With BEEF-vdW, we obtain for NbWSe3Te [P3m1] a unit-cell volume of 144.2 Å³ and a number of atoms in the cell of 6. Calculations on yttrium scandium nitride (YSc4N5) [R-3m] with DFT (PBEsol) yield a unit-cell volume (hexagonal axes, 30 atoms) of 352.5 Å³. With PBE+U, we obtain for chromium iron oxide (CrFeO3) [R-3] a unit-cell volume (hexagonal axes, Z = 6) of 310.8 Å³. Calculations on scandium aluminum nitride (ScAlN2) [P4mm] with hybrid DFT (HSE06) yield a unit-cell volume of 119.0 Å³, a number of formula units Z of 3 and a volume per atom of 9.916 Å³.